First-principles data

formula	symmetry	system	theory	specific surface energy [J/m^2]
Ag2Zr(PO4)2	P-3	(0001) surface	r2SCAN+rVV10	0.55